- CS2 [P42/mnm]: r²SCAN+D3(BJ) K<sub>0</sub> 5 GPa
- Cr<sub>4</sub>Ga [No. 87], (100) surface, film 9.5 angstroms in thickness: DFT-r2SCAN (remark: doubtful) mean nearest-neighbour distance 2.515 Å, slab thickness d between the centres of the outermost atoms 9.525 Å, shortest interatomic contact 2.473 Å
- SrAuO<sub>2</sub> [No. 123]: LAK ΔE<sub>f</sub> -1.7 eV per atom
- SrNiIrCu [No. 160], 193Ir Mössbauer effect: DFT-r2SCAN Ir isomer shift relative to Ir metal 1.22 mm/s
- K<sub>2</sub>CAsPO<sub>7</sub> [No. 11]: DFT-r2SCAN average volume per atom 17 Å3/atom
- Ca<sub>2</sub>MgO<sub>3</sub> [No. 71], hole carriers: r²SCAN with spin–orbit coupling thermopower at 900 K for a doping level of 1e+18 cm⁻³ 812 uV/K, thermopower at 900 K for a doping level of 1e+19 cm⁻³ 614 uV/K, thermopower at 900 K for a doping level of 1e+20 cm⁻³ 417 uV/K, thermopower at 900 K for a doping level of 1e+21 cm⁻³ 231 uV/K
- ZrPtZnIn, (110) film, about 9 Å thick, with Sn for the outermost In: DFT-PBEsol (remark: doubtful) density of states within about 0.2 eV of the Fermi energy 0.241 states/eV per atom
- Rh(001) on Ta3N5(011) (pseudobrookite structure): r²SCAN+rVV10 (remark: this method failed its lab check) work of separation 2.68 J/m^2, work of adhesion W<sub>ad</sub> (at most 2γ_metal) 2.68 J/m^2, Young contact angle θ<sub>Y</sub> 97 °
- RhSbSe [Pmn21]: DFT-r2SCAN Se-site V<sub>zz</sub> -13.4 ×10²¹ V/m², electric field gradient asymmetry η at the selenium nucleus 0.82
- Mg<sub>5</sub>CrRh<sub>6</sub> [No. 71], (101) surface, top layer a half-occupied layer of Rh, then 2 Mg, 2 Rh and MgCr: DFT-r2SCAN specific surface energy 1.9 J/m^2
- Sr<sub>2</sub>Cu<sub>2</sub>HfS<sub>5</sub> [No. 12]: DFT-r2SCAN m<sub>e</sub>* along b 0.27 m0, effective electron mass at 10° to the [10−1] direction 0.56 m0, effective electron mass at 12° to the [101] direction 2.9 m0
- Ca3WO6 [R-3], Nb on W's site, site 3b at 0 0 0.5: r²SCAN with HSE06 band edges acceptor level (0/-) above E<sub>v</sub> 1.48 eV, acceptor level (0/-) below E<sub>c</sub> 3.39 eV
- triclinic cerium pentaphosphate: DFT-HSE06 calculated bandgap energy 4.8 eV
- ordered Ta<sub>1.75</sub>Nb<sub>0.25</sub>C [No. 6]: HSEsol calculated bandgap energy 0.0 eV
- AgAl<sub>3</sub>As<sub>2</sub>Te<sub>2</sub> [No. 115], absolute temperature 300 K: r²SCAN+rVV10 median group velocity of heat-carrying phonons along the direction of highest thermal conductivity 1.5 km s⁻¹, median heat-carrier lifetime in the most thermally conductive direction 8.6 ps
- copper indium sulfide [No. 33], (010) surface, top layer S, then CuIn: DFT-r2SCAN calculated surface gap 0.40 eV
- ScAl3N4 [Pm]: HSE06+BSE ground-state direct-exciton binding energy 0.787 eV, optical gap (lowest bright exciton) 4.497 eV, BSE refractive index at 589 nm 2.274
- barium tetrachloroaluminate [No. 13]: r²SCAN+rVV10 energy above hull (E<sub>hull</sub>) 0.0 meV/atom, cohesive energy (E<sub>coh</sub>) 4.02 eV per atom, mass per unit volume 2.43 g/cm3
- CsK<sub>2</sub>Pt<sub>3</sub>P<sub>2</sub> [No. 166]: r²SCAN+rVV10 calculated bandgap energy 0.0 eV
- CH<sub>8</sub>N<sub>4</sub>O<sub>4</sub>S [No. 2]: r²SCAN+rVV10 C<sub>45</sub> -0.4 GPa, C<sub>46</sub> -1.4 GPa, C<sub>56</sub> 0.4 GPa
- NaSrP [P-62m]: r²SCAN+rVV10 Na-site V<sub>zz</sub> -0.54 ×10²¹ V/m², electric field gradient asymmetry η at the sodium nucleus 0.59, Na quadrupolar coupling magnitude 1.35 MHz, highest nuclear quadrupole resonance frequency of sodium 0.714 MHz, Sr-site V<sub>zz</sub> 6.21 ×10²¹ V/m², electric field gradient asymmetry η at the strontium nucleus 0.06
- NaCeP<sub>4</sub>O<sub>12</sub> [No. 14]: r²SCAN+U shifted to the HSE06 gap RI (long-wavelength limit) 1.55, optical dielectric constant 2.41, RI at 589 nm 1.56, long-wavelength refractive-index anisotropy 0.030, 589 nm birefringence 0.031, Abbe coefficient 96
- C<sub>22</sub>H<sub>26</sub>CdCl<sub>2</sub>N<sub>6</sub>O<sub>12</sub> [No. 2]: r²SCAN+rVV10 shifted to the HSE06 gap calculated absorption onset relative to the band gap 0.04 eV, threshold energy for direct absorption of 10 per micrometer 3.41 eV, 589 nm absorption coefficient due to k-conserving transitions 0.00 per μm, η<sub>max</sub> of an ideal 0.5 μm thick solar cell (direct transitions only) 1.6 %
- Ta<sub>2</sub>CoIrGe<sub>2</sub> [No. 6]: r²SCAN shifted to the HSE06 gap RI (long-wavelength limit) 4.05, optical dielectric constant 16.4, RI at 589 nm 4.89, long-wavelength refractive-index anisotropy 0.032, 589 nm birefringence 0.059, threshold energy for direct absorption of 1 per micrometer 2.17 eV
- Ti<sub>2</sub>In<sub>5</sub> [No. 127]: PBEsol+DMFT maximum PM-phase persistent d-shell moment 0.411 μB, maximum short-time (τ = 0) d-shell moment 1.704 μB, quasiparticle mass enhancement factor m*/m<sub>b</sub> 1.389
- defect chalcopyrite HgAl<sub>2</sub>S<sub>4</sub>, neutral vacant Al site (Va<sub>Al</sub>) (site 1 of 2), periodic cell with 35 atoms: GAM cell spin magnetic moment 3.003 μB, largest local spin magnetic moment μ<sub>spin</sub> 0.429 μB
- Sc<sub>4</sub>NiRu<sub>2</sub>Sn [No. 166]: DFT-r2SCAN Sc 3d electron count per atom (filled states) 1.9, normalized first moment of the occupied Sc 3d projected density of states about E<sub>F</sub> -2.13 eV, Ni 3d electron count per atom (filled states) 8.8, normalized first moment of the occupied Ni 3d projected density of states about E<sub>F</sub> -2.22 eV, Ru 4d electron count per atom (filled states) 7.5, normalized first moment of the occupied Ru 4d projected density of states about E<sub>F</sub> -2.12 eV
- HgZn2Se3 [Cc], interstitial Se: DFT-HSE06 double donor level (2+/+) above E<sub>v</sub> 0.08 eV, double donor level (2+/+) below E<sub>c</sub> 1.35 eV, donor level (+/0) above E<sub>v</sub> 0.36 eV, donor level (+/0) below E<sub>c</sub> 1.07 eV
- Ti<sub>6</sub>CrGa<sub>5</sub> [No. 71]: DFT-r2SCAN Cr-site V<sub>zz</sub> -5.50 ×10²¹ V/m², electric field gradient asymmetry η at the chromium nucleus 0.32, Cr quadrupolar coupling magnitude 19.9 MHz, highest nuclear quadrupole resonance frequency of chromium 10.1 MHz
- monoclinic indium tantalate: DFT-r2SCAN total (electronic + ionic) dielectric constant 17
- CaY<sub>2</sub>Bi<sub>2</sub> [No. 127]: r²SCAN+rVV10 calculated E<sub>g</sub>^SOC 0.00 eV
- Sr<sub>2</sub>Rh<sub>2</sub>O<sub>7</sub> [No. 227]: DFT-r2SCAN T<sub>C</sub> 235 K, mean-field ordering temperature 381 K, paramagnetic Curie–Weiss temperature 381 K, magnon bandwidth 142 meV